With r²SCAN, we obtain for C1 Sb1 Sc2 (#194) a Fermi-level DOS projected onto Sc 3d orbitals (per eV per Sc atom) of 0.36, a Fermi-level DOS projected onto C 2p orbitals (per eV per C atom) of 0.014, a Fermi-level DOS projected onto Sb 5s orbitals (per eV per Sb atom) of 0.011 and a Fermi-level DOS projected onto Sb 5p orbitals (per eV per Sb atom) of 0.26.
With r²SCAN, we obtain for Al16 Ir7 Ti6 (#225) a Fermi-level DOS projected onto Ti 3d orbitals (per eV per Ti atom) of 1.35, a Fermi-level DOS projected onto Ir 5d orbitals (per eV per Ir atom) of 0.39 and a Fermi-level DOS projected onto Al 3p orbitals (per eV per Al atom) of 0.28.